Computed values

Within DFT-r2SCAN, Ga3Al (I4/mmm) is found to have a resistivity × MFP, worst axis of 5.97 ×10⁻¹⁶ Ω m². Within DFT-r2SCAN, CeIrSi2 (Cmcm, orthorhombic) is found to have a resistivity × MFP, worst axis of 44.5 ×10⁻¹⁶ Ω m².